{"compound": "hexagonal TiWTaN₃", "space_group": "P6̄", "method": "GGA-PBEsol", "cell volume V (6 atoms) [Å³]": 63.62}